Ba2SrZnS4 in Cmmm / GGA-PBEsol / unit cell volume: 444.9 Å³ / number of formula units Z: 2
In3ScN4 in Pm-3m, #221 / PET-OMat-S (machine-learned potential) / unit cell volume (8 atoms): 101.6 Å³
Zn3MgO4 in Imm2, #44 / SevenNet-0 (machine-learned potential) / unit cell volume (16 atoms): 188.2 Å³
yttrium orthovanadate in I41/amd, #141 / r2SCAN+rVV10 / cell volume V: 316.6 Å³ / number of atoms in the cell: 24
Be16Mg7N15 in P-1, #2 / SCAN / volume of the conventional unit cell (Z = 2): 572.3 Å³ / volume per atom: 7.530 Å³
ZnNi6Mn in P4/mmm, #123 / r²SCAN / unit cell volume (8 atoms): 88.66 Å³
MgGePBi in R3m, #160 / PET-OMat-S (machine-learned potential) / unit cell volume (hexagonal axes): 323.5 Å³ / number of atoms in the cell: 12
TaHf3C4 in P4/mmm, #123 / GGA-PBEsol / cell volume: 94.85 Å³ / number of formula units Z: 1 / volume per atom: 11.86 Å³
NbC2 in P6/mmm / r²SCAN / unit cell volume (3 atoms): 27.21 Å³
Ga5AlCo2Ti4 in I4mm, #107 / HSE (remark: doubtful) / volume of the unit cell: 347.9 Å³ / number of formula units Z: 2 / volume per atom: 14.50 Å³
BiCa3BrCl2 in P4/mmm, #123 / r2SCAN+D4 / unit-cell volume (Z = 1): 218.8 Å³
AlAuNi2Sb2 in R3m, #160 / GGA-PBEsol / unit cell volume (hexagonal axes): 315.4 Å³ / number of atoms in the cell: 18
Ni2Co4WMo in Cmmm, #65 / rev-vdW-DF2 / unit-cell volume: 183.5 Å³ / number of atoms in the cell: 16
YSiTe3 in P-31m, #162 / r2SCAN+D3(BJ) / unit cell volume (Z = 2): 332.0 Å³
B2 nitinol in Pm-3m, #221 / GGA-PBEsol / unit cell volume: 26.20 Å³ / number of atoms in the cell: 2
Li2SnSe3 in Cc / HSE / cell volume: 618.2 Å³ / number of formula units Z: 4
MoWS4 in P-6m2, #187 / DFT-LDA / cell volume: 102.7 Å³ / number of atoms in the cell: 6
MgZnO2 in Cm / GGA-PBE / unit cell volume (24 atoms): 294.3 Å³
Rb5K5Cd3O8 in P1 / r²SCAN / unit cell volume: 435.1 Å³ / number of atoms in the cell: 21
Nb4PdSr23O32 in Cm, #8 / r²SCAN / volume of the conventional unit cell (Z = 2): 2082 Å³
Ni4YB in P6/mmm, #191 / GGA-PBEsol / unit cell volume: 143.6 Å³ / number of atoms in the cell: 12
GeIn2S2Te2 in I-4m2, #119 / SevenNet-0 (machine-learned potential) / unit cell volume: 380.5 Å³ / number of atoms in the cell: 14
PtBaAs2 in Cmcm, #63 / r2SCAN+rVV10 / cell volume V (Z = 4): 396.6 Å³ / volume per atom: 24.79 Å³
Al5InAg3Fe in P3m1, #156 / GGA-PBE / volume of the conventional unit cell (10 atoms): 177.0 Å³
WTiB in Cmcm, #63 / optB86b-vdW / unit cell volume (Z = 4): 146.3 Å³
TlLiI2 in I4/mcm, #140 / DFT-LDA / unit cell volume (16 atoms): 479.0 Å³ / volume per atom: 29.94 Å³
Pb2K2S3 in I213, #199 / r²SCAN / cell volume V (28 atoms): 898.0 Å³
SnHf2O5 in P21/c, #14 / r2SCAN+rVV10 / cell volume V (32 atoms): 412.2 Å³
NbTa2S6 in P-31m, #162 / r2SCAN+rVV10 / unit-cell volume: 175.3 Å³ / number of formula units Z: 1
MnNiF4 in Cmmm / MACE-MPA-0 (machine-learned potential) / cell volume V (12 atoms): 153.8 Å³
MnVB2 in Cc, #9 / r²SCAN / cell volume: 279.0 Å³ / number of atoms in the cell: 32
TlCs2SbI6 in C2/m, #12 / r2SCAN+rVV10 / unit cell volume (20 atoms): 948.8 Å³